DFT results

formula & symmetry & system & functional & remark & result \\
\hline
Na-Sr-Sn compound Na$_{10}$SrSn$_{12}$ & I$\bar{4}$3m, no. 217 & Mg$_\text{Na}$ center (4-fold site), 1/20 substitution & BEEF-vdW & doubtful: it includes the strain energy of another functional's geometry & substitution energy 0.8 eV \\
defect chalcopyrite CdAl$_2$Te$_4$ & - & Te$_\text{Al}$ center, crystallographic site 2b, atomic coordinates (0, 0, 0.5) & hybrid DFT (HSE06) & further charges may be stable & transition level above valence band (+1/0) 0.97 eV; transition level below conduction band (+1/0) 1.61 eV; transition level above valence band (0/-1) 1.37 eV; transition level below conduction band (0/-1) 1.20 eV; transition level above valence band (-1/-3) 2.20 eV; transition level below conduction band (-1/-3) 0.37 eV \\